Simulation summary

crystal	space group	method	result
Na2Mo2O7	Cmce	DFT-r2SCAN	gap slope with pressure 5.8 meV/GPa; computed gap slope with log volume -0.27 eV; computed least direct gap slope with log volume -0.26 eV; hydrostatic bulk modulus 46.5 GPa
Au2InGaO6	C2/c	DFT-r2SCAN	gap slope with pressure 17.7 meV/GPa; computed gap slope with log volume -2.54 eV; computed least direct gap slope with log volume -1.98 eV; hydrostatic bulk modulus 144 GPa
HgH$_{4}$TeO$_{6}$	Pna2$_{1}$	r2SCAN+rVV10	gap slope with pressure 14.8 meV/GPa; computed gap slope with log volume -0.70 eV; computed least direct gap slope with log volume -0.56 eV; hydrostatic bulk modulus 47.4 GPa
MgFeInO$_{4}$	Imma	r2SCAN+U	gap slope with pressure 7.5 meV/GPa; computed gap slope with log volume -1.26 eV; computed least direct gap slope with log volume -1.36 eV; log moment slope with log volume 0.02; hydrostatic bulk modulus 169 GPa